Computed values

Ag2BeSnSe4 (No. 121), n-type carriers by HSE06+SOC => maximum PF/τ at 300 K with a Seebeck coefficient of at least 100 μV/K in magnitude 1.5 ×10¹⁰ W/(m K² s), maximum PF/τ at 600 K with a Seebeck coefficient of at least 100 μV/K in magnitude 13 ×10¹⁰ W/(m K² s)
Sr3MgZnAs2Se2 (No. 160), neutral selenium-site vacancy (VSe) by r2SCAN+rVV10 => change in total cell magnetization due to one vacancy 0.00 Bohr magnetons
ordered ZnGa4.5Al0.5 (No. 123) by DFT-r2SCAN => volume per atom 17.5 Å^3/atom
gaudefroyite (Ca4Mn3O3(BO3)3(CO3)) by r2SCAN+U => principal EFG component Vzz at the Mn site -1.46 ×10²¹ V/m², manganese electric field gradient (EFG) asymmetry parameter 0.71, absolute value of eQV_zz/h at the manganese nucleus 11.7 MHz, highest NQR transition frequency for Mn 3.23 MHz, principal EFG component Vzz at the B site 2.65 ×10²¹ V/m², boron electric field gradient (EFG) asymmetry parameter 0.08
C26H20N2O8 (No. 2) by r2SCAN+rVV10 => elastic constant C45 1.7 GPa, elastic constant C46 4.9 GPa, elastic constant C56 -3.7 GPa
AuSbF6 (P-1) by DFT-r2SCAN => energy separation ΔE to the next valence band 0.58 eV
Cu8In7CrSe8S8 (C2) by HSEsol => theoretical band gap 0.48 eV
Ba2Pt4Sn3As (No. 115) by DFT-r2SCAN => hyperbolic bandwidth 0.00 eV, average interband ε₂ between 800 and 2500 nm 36
C2Cl16Si6 (P-1), at 3 GPa by DFT (LDA) => electron effective mass m* 1.04 m₀
TiNbSi2P2 (No. 99) by DFT-r2SCAN => E_form -0.72 eV atom⁻¹
CaZnF4(001) covered by La2Si2O7(011) by r2SCAN+rVV10 => interface separation energy 1.28 J/m², shortest interatomic distance across the interface 2.26 Å, dipole-induced potential shift at the interface -3.02 eV
Rb4FeS4 (P42/nmc) by r2SCAN+rVV10 shifted to the HSE06 gap => theoretical absorption onset relative to the band gap 0.13 eV, direct absorption edge (α = 10 μm⁻¹) 1.02 eV, direct absorption coefficient at 589 nm 1.1 per μm, ideal solar cell efficiency η (thickness L = 0.5 μm, direct absorption) 18.6 %
benjaminite (Ag3Bi7S12) by r2SCAN shifted to the HSE06 gap+SOC => theoretical absorption onset relative to the band gap 0.10 eV, direct absorption edge (α = 10 μm⁻¹) 1.59 eV, direct absorption coefficient at 589 nm 31 per μm, ideal solar cell efficiency η (thickness L = 0.5 μm, direct absorption) 22.0 %
Mg4PtAg3 (No. 123) by DFT-r2SCAN => hyperbolic bandwidth 0.00 eV, average interband ε₂ between 800 and 2500 nm 24
CaYPdAu (No. 38) by DFT-r2SCAN => bulk modulus B0 71 GPa
tetragonal SrMoO4 by r2SCAN+D3 (remark: the highest polar mode's) => Γ-point TO mode frequency 814 1/cm